Simulation summary

We ran r²SCAN on Ti3Rh4Ga in Pmma and found that its plasma frequency is 3.20 eV, its rms Fermi velocity is 2.77 ×10⁵ m/s, its resistivity times mean free path is 14.0 ×10⁻¹⁶ Ω m², its lowest plasma frequency is 1.99 eV, its highest plasma frequency is 3.80 eV and its resistivity times mean free path along best axis is 10.2 ×10⁻¹⁶ Ω m².
When the interface between Ni(001) and sinoite-structured Si2N2O(110) is calculated with r2SCAN+rVV10 with HSE06 band edges, the electron barrier is 4.09 eV.
When Ba3Sr3Ir3Al2Ga in Cm is calculated with PBEsol, the density of states within about 0.4 eV of the Fermi level is 0.836 states/eV per atom.
We ran PET-MAD-S 1.6 (machine-learned potential) on ZrSi2C3 in Imm2 and found that its bulk modulus is 182 GPa.
When intermetallic Mo2Pt in C2/m is calculated with r²SCAN, the plasma frequency is 4.54 eV, the rms Fermi velocity is 4.43 ×10⁵ m/s, the resistivity times mean free path is 11.7 ×10⁻¹⁶ Ω m², the lowest plasma frequency is 3.64 eV, the highest plasma frequency is 5.73 eV and the resistivity times mean free path along best axis is 8.10 ×10⁻¹⁶ Ω m².
When Cu2GaAlTe4 (copper gallium aluminum telluride) in I-42m is calculated with r2SCAN+rVV10, the mean Bader basin volume (Cu) is 16.7 Å³, the mean Bader basin volume (Ga) is 18.2 Å³, the mean Bader basin volume (Al) is 8.9 Å³ and the mean Bader basin volume (Te) is 38.8 Å³.
When intermetallic Zr6In5Ga in Immm is calculated with r²SCAN, the states at the Fermi level per eV per atom of its element (Zr 4d) is 0.86, the states at the Fermi level per eV per atom of its element (In 5s) is 0.025, the states at the Fermi level per eV per atom of its element (In 5p) is 0.16, the states at the Fermi level per eV per atom of its element (Ga 4s) is 0.018 and the states at the Fermi level per eV per atom of its element (Ga 4p) is 0.18.
We ran r2SCAN + spin-orbit coupling on DyIrSi3 (dysprosium iridium silicide) in I4mm (remark: The undoped crystal's own electrons and holes change the coefficient by 10 μV/K or more up to 10²¹ per cm³ at 300 K, up to 10²¹ at 600 K and up to 10²¹ at 900 K, and the second set's often at heavier doping and lower temperature too. Those values hang on the overlap, and on giving electrons and holes the same relaxation time. In the DFT code and without spin-orbit coupling, HSE06 gives these bands no gap) and found that its undoped Seebeck coefficient (a, 300 K) is 2 μV/K, its undoped Seebeck coefficient (a, 600 K) is 2 μV/K, its undoped Seebeck coefficient (a, 900 K) is 1 μV/K, its undoped Seebeck coefficient (c, 300 K) is 4 μV/K, its undoped Seebeck coefficient (c, 600 K) is 7 μV/K and its undoped Seebeck coefficient (c, 900 K) is 12 μV/K.
When Cd4SnSe5 (cadmium tin selenide) in I4/mmm (-2% uniaxial deformation along [110]) is calculated with r²SCAN (remark: without LO-TO splitting), the highest zone-center phonon is 162 cm⁻¹.
We ran LDA on ScNbB2 (scandium niobium boride) in Amm2 and found that its volume is 12 Å³ per atom.
When the (0 0 1) facet of YPo in Fm-3m (15.6 Å thick layer) is calculated with HISS, the density of states within about 0.2 eV of the Fermi level is 0.341 states/eV per atom.
When BaSrFe4O8 in Cmc21 is calculated with r2SCAN+U, the hole mass (along a) is 4.0 m_e and the hole mass (along c) is 16 m_e.
We ran r2SCAN+rVV10 on rhombohedral Al2O3(0001) with a rhombohedral ZnGeO3(0001) overlayer and found that its work of separation is 2.73 J/m², its shortest distance across is 2.09 Å and its interface dipole is -1.40 eV.
We ran r2SCAN+rVV10 on intermetallic K2BaCdBi2 in Pmc2_1 and found that its energy above hull is 0.0 meV/atom, its cohesive energy is 2.46 eV/atom, its density is 5.59 g/cm³ and its formation energy with spin-orbit coupling is -0.704 eV/atom.
When Pr10C4Br15 in P-1 is calculated with r2SCAN+rVV10 (remark: 4f levels left out), the calculated band gap is 0.0 eV.
We ran r²SCAN on Sc2ZrB6 (scandium zirconium boride) in P6/mmm and found that its states at the Fermi level per eV per atom of its element (Sc 3d) is 0.52, its states at the Fermi level per eV per atom of its element (Zr 4d) is 0.53 and its states at the Fermi level per eV per atom of its element (B 2p) is 0.097.
We ran r2SCAN+rVV10 with dielectric-dependent hybrid r2SCAN band edges on F-43m GaSb(110) on P-4m2 InGaSb2(100) [zincblende (110)], fit 3 (remark: this method missed its lab check) and found that its valence offset (film less substrate) is -0.09 eV and its conduction offset (film less substrate) is 0.43 eV.
When the hexagonal LiPd(10-10)/cubic AlAs(110) interface is calculated with r2SCAN+rVV10 with HSE06 band edges (remark: this method failed a lab check: a barrier's change between two metals on one substrate), the electron barrier is 0.866 eV and the hole barrier is 1.11 eV.
We ran r²SCAN on intermetallic RhPtIn4 in P4/mmm and found that its width of hyperbolic range is 0.00 eV and its mean interband ε2 from 800 to 2500 nm is 22.
When GaAl4Sb5 in Cm is calculated with OFR2, the hole mass (harmonic mean over directions) is 0.173 m_e.
We ran r2SCAN+U on orthorhombic lanthanum ferrite and found that its mean phonon frequency (La) is 127 cm-1, its mean phonon frequency (Fe) is 258 cm-1 and its mean phonon frequency (O) is 381 cm-1.
When PdAu6Al2 in C2/m is calculated with r²SCAN, the states at the Fermi level is 0.26 per eV per atom.
We ran HSE06 on the Mg-S pair (Mg_Ga–S_P) in zinc-blende gallium phosphide in F-43m and found that its binding energy (positive if they attract) (Fermi level at the valence band's top) is 0.83 eV, its binding energy (positive if they attract) (Fermi level at mid-gap) is 0.83 eV, its binding energy (positive if they attract) (Fermi level at the conduction band's bottom) is 0.83 eV and its binding energy (positive if they attract) (between neutral defects) is 3.07 eV.
We ran r²SCAN on HfGeS in P4/nmm and found that its mean Bader basin volume (Hf) is 13.0 Å³, its mean Bader basin volume (Ge) is 18.1 Å³ and its mean Bader basin volume (S) is 21.0 Å³.